First-principles data

According to r2SCAN+rVV10, ZnGdCsS<sub>3</sub> (Cmcm, no. 63) has a unit cell volume (Z = 4) of 651.1 Å³ and a volume per atom of 27.13 Å³.
At the rev-vdW-DF2 level, MoW<sub>2</sub>ZrS<sub>8</sub> (Pmm2, no. 25) shows a unit-cell volume of 225.5 Å³ and a number of atoms in the cell of 12.
According to r2SCAN+D3(BJ), Ba<sub>2</sub>GeO<sub>2</sub>S<sub>2</sub> (P2<sub>1</sub>/m, no. 11) has a volume of the conventional unit cell (14 atoms) of 309.8 Å³.
According to HSE06+D3, zircon-type LuPO4 (I41/amd) has a unit cell volume (Z = 4) of 271.7 Å³.
According to DFT-PBE, fluorite-type LuH<sub>2</sub> (Fm-3m, no. 225) has a unit cell volume of 126.0 Å³ and a number of atoms in the cell of 12.
At the PET-OMat-S (machine-learned potential) level, NbYPb<sub>2</sub>O<sub>6</sub> (C2/m, no. 12) shows a volume of the conventional unit cell (Z = 2) of 296.1 Å³.
At the DFT (r2SCAN) level, Ir<sub>3</sub>Ru<sub>7</sub> (P-6m2, no. 187) shows a conventional cell volume of 137.9 Å³ and a number of atoms in the cell of 10.
At the DFT (r2SCAN) level, NiCoYP<sub>2</sub> (I-4m2, no. 119) shows a cell volume (Z = 2) of 138.6 Å³.
At the DFT (r2SCAN) level, CsCu3O2 (P-3m1) shows a unit cell volume of 126.2 Å³ and a number of formula units Z of 1.
According to DFT (LDA), Ti<sub>2</sub>SrBaO<sub>6</sub> (P4/mmm, no. 123) has a unit cell volume (10 atoms) of 119.3 Å³.
According to DFT (r2SCAN), Ag<sub>6</sub>BaGe<sub>2</sub> (P4/mmm, no. 123) has a volume of the conventional unit cell (Z = 1) of 185.0 Å³ and a volume per atom of 20.56 Å³.
According to r2SCAN+U+rVV10, CoTcCl5 (C2/m) has a volume of the unit cell of 624.4 Å³, a number of atoms in the cell of 28 and a volume per atom of 22.30 Å³.
According to DFT (r2SCAN), InSe3 (P1) has a unit cell volume of 243.7 Å³ and a number of formula units Z of 2.
According to r2SCAN+D3(BJ)-ATM, RhTa<sub>5</sub> (Cmmm, no. 65) has a volume of the unit cell of 204.7 Å³ and a number of atoms in the cell of 12.
At the PET-MAD-S 1.6 (machine-learned potential) level, CdCu<sub>2</sub>SiTe<sub>4</sub> (Aem2, no. 39) shows a cell volume V (Z = 4) of 906.8 Å³.
At the rev-vdW-DF2 level, GaSe (P6<sub>3</sub>/mmc, no. 194) shows a conventional cell volume of 100.7 Å³ and a number of formula units Z of 2.